{"formula": "Ag2MgGeS4", "sg": "No. 31", "case": "positive charge carriers (holes)", "xc": "HSE06 + SOC", "Seebeck coefficient at 900 K and a carrier concentration of 1e+18 cm⁻³ [μV/K]": 725, "Seebeck coefficient at 900 K and a carrier concentration of 1e+19 cm⁻³ [μV/K]": 526, "Seebeck coefficient at 900 K and a carrier concentration of 1e+20 cm⁻³ [μV/K]": 331, "Seebeck coefficient at 900 K and a carrier concentration of 1e+21 cm⁻³ [μV/K]": 150}
{"formula": "Zr2SeS", "sg": "P-3m1", "xc": "r2SCAN+rVV10", "density of states N(E) averaged over approximately E_F ± 0.4 eV [states/eV per atom]": 0.385}